{"formula": "barium nickel niobium oxide Ba₃NiNb₂O₉", "sg": "P3̄m1, No. 164", "xc": "r2SCAN+U", "volume scaling exponent of the magnetic moment": -0.06, "K [GPa]": 150}
{"formula": "Cr-Ir compound CrIr₃", "sg": "Pm3̄m, No. 221", "xc": "r²SCAN", "volume scaling exponent of the magnetic moment": 2.19, "K [GPa]": 314}
{"formula": "V-Co-Ni compound VCo₂Ni₈", "sg": "C2/m, No. 12", "xc": "r²SCAN", "volume scaling exponent of the magnetic moment": 1.31, "K [GPa]": 220}
{"formula": "Sc-Co-Al compound Sc₄CoAl", "sg": "F4̄3m, No. 216", "xc": "r²SCAN", "volume scaling exponent of the magnetic moment": 8.18, "K [GPa]": 78.0}
{"formula": "Ni-Cu compound Ni₅Cu", "sg": "P4/mmm, No. 123", "xc": "r²SCAN", "volume scaling exponent of the magnetic moment": 0.85, "K [GPa]": 208}
{"formula": "V3PdPt12", "sg": "P4/mmm", "xc": "r²SCAN", "volume scaling exponent of the magnetic moment": 1.91, "K [GPa]": 250}
{"formula": "MgVPt6", "sg": "P4/mmm", "xc": "r²SCAN", "volume scaling exponent of the magnetic moment": 2.60, "K [GPa]": 230}
{"formula": "B2 TaRu", "sg": "Pm-3m", "xc": "r²SCAN", "volume scaling exponent of the magnetic moment": 3.09, "K [GPa]": 258}